Calculated properties

formula & symmetry & theory & remark & result & experiment \\
\hline
MoCu₃ & P6₃/mmc & r2SCAN & - & volumetric mass density 9.427 g/cm3; average nearest-neighbor distance 2.560 angstrom; lattice constant a 5.317 angstrom; c 4.123 angstrom; average Cu-site bond length (12 nearest neighbors) 2.611 angstrom & - \\
amorphous Ge₂₅.₈Bi₇Al₂.₁O₆₅.₂ & - & r²SCAN+rVV10 & a learned potential made the glass & specific mass 4.77 g/cm3 & - \\
amorphous Bi61Al32Ta7 oxide & - & r²SCAN+rVV10 & a learned potential made the glass & specific mass 7.26 g/cm3 & - \\
BaS₈ & P2/c & r2SCAN & - & volumetric mass density 2.59 g/cm3; energy above the lowest-energy combination of other phases 43 meV per atom; atomisation energy per atom 3.38 eV per atom & - \\
Lu2Pd2Sn & P4/mbm & r2SCAN & - & volumetric mass density 10.91 g/cm3; energy above the lowest-energy combination of other phases -8 meV per atom; atomisation energy per atom 4.96 eV per atom; DOS at EF 0.49 per eV per atom & - \\
KNaAl₂Te₂S₂ & P-1 & r²SCAN+rVV10 & - & volumetric mass density 3.12 g/cm3; energy above the lowest-energy combination of other phases 35 meV per atom; atomisation energy per atom 3.74 eV per atom & - \\
CaNb₂O₆ & P2₁/c & r2SCAN & - & volumetric mass density 4.78 g/cm3; energy above the lowest-energy combination of other phases -31 meV per atom; atomisation energy per atom 6.68 eV per atom & CaNb2O6 (orthorhombic, Pbcn): density = 4.7 g/cm³ (single crystal, directly measured, not X-ray, direct density measurement) \\
AcNiZn₂ & Cmcm & r2SCAN & - & volumetric mass density 8.66 g/cm3; energy above the lowest-energy combination of other phases -13 meV per atom; atomisation energy per atom 3.12 eV per atom; DOS at EF 0.46 per eV per atom & - \\
amorphous In₃₄.₈Al₂.₄Si₂.₄O₆₀.₅ & - & r²SCAN+rVV10 & a learned potential made the glass & specific mass 6.45 g/cm3 & - \\
TiNbMo₂S₈ & P-6m2 & r²SCAN+D3(BJ) & - & volumetric mass density 4.403 g/cm3; average nearest-neighbor distance 2.424 angstrom; lattice constant a 3.247 angstrom; c 24.34 angstrom; average Ti-site bond length (6 nearest neighbors) 2.409 angstrom & - \\
Ni₃CrTe₄ & P-43m & r2SCAN & - & volumetric mass density 6.74 g/cm3; energy above the lowest-energy combination of other phases 100 meV per atom; atomisation energy per atom 3.48 eV per atom; DOS at EF 0.66 per eV per atom & - \\
AuRhS2 & R-3m & r2SCAN & - & volumetric mass density 7.96 g/cm3; energy above the lowest-energy combination of other phases -71 meV per atom; atomisation energy per atom 4.20 eV per atom & - \\
amorphous Si66Y34 oxynitride with 58% N & - & r²SCAN+rVV10 & a learned potential made the glass & gravimetric density 3.791 g/cm3; elastic modulus 141.748 GPa; average cation CN 4.738; average bond length 1.995 angstrom; formation energy -2.149 eV per atom & - \\
amorphous AsTeSe (atomic ratio As:Te:Se = 40:17:43) & - & r²SCAN+rVV10 & a learned potential made the glass & gravimetric density 4.688 g/cm3; elastic modulus 15.9 GPa; average coordination number 2.41; average bond length 2.489 angstrom; formation energy 0.00737 eV per atom & - \\
amorphous CoZrBP (atomic ratio Co:Zr:B:P = 60:15:5:20) & - & r2SCAN & a learned potential made the glass & specific mass 7.55 g/cm3 & - \\
Na₂Mg₂O₃ & P2₁/c & r2SCAN & - & volumetric mass density 2.63 g/cm3; energy above the lowest-energy combination of other phases 45 meV per atom; atomisation energy per atom 4.25 eV per atom & - \\
amorphous Al₂₂.₃Sc₈.₅Si₇.₇O₆₁.₅ & - & r²SCAN+rVV10 & a learned potential made the glass & gravimetric density 3.085 g/cm3; elastic modulus 126.592 GPa; average cation CN 4.655; average bond length 1.856 angstrom; formation energy -3.282 eV per atom & - \\
Cu11Mn13O32 & C2/m & r²SCAN+U & - & volumetric mass density 5.54 g/cm3; energy above the lowest-energy combination of other phases 20 meV per atom; DOS at EF 0.02 per eV per atom & - \\
GaAlSb₂ & I-42d & r²SCAN+rVV10 & - & volumetric mass density 4.90 g/cm3; energy above the lowest-energy combination of other phases 3 meV per atom; atomisation energy per atom 3.30 eV per atom & - \\
InAlSb₂ & Pna2₁ & r²SCAN+rVV10 & - & volumetric mass density 5.04 g/cm3; energy above the lowest-energy combination of other phases 7 meV per atom; atomisation energy per atom 3.21 eV per atom & - \\
Ba2InSbTe5 & Pnma & r2SCAN & - & volumetric mass density 5.53 g/cm3; energy above the lowest-energy combination of other phases 18 meV per atom; atomisation energy per atom 3.38 eV per atom & Ba2InSbTe5 (orthorhombic): density = 6 g/cm³ (153 K, calculated from X-ray cell) \\
Sn₂BiTe & R-3m & r²SCAN+rVV10 & - & volumetric mass density 7.70 g/cm3; energy above the lowest-energy combination of other phases 88 meV per atom; atomisation energy per atom 3.05 eV per atom; DOS at EF 0.60 per eV per atom & - \\
Mg5Te4S & P21 & r²SCAN+rVV10 & - & volumetric mass density 3.58 g/cm3; energy above the lowest-energy combination of other phases 24 meV per atom; atomisation energy per atom 3.35 eV per atom & - \\
B₆Se & R-3m & r2SCAN & - & volumetric mass density 3.59 g/cm3; energy above the lowest-energy combination of other phases 9 meV per atom; atomisation energy per atom 5.77 eV per atom & - \\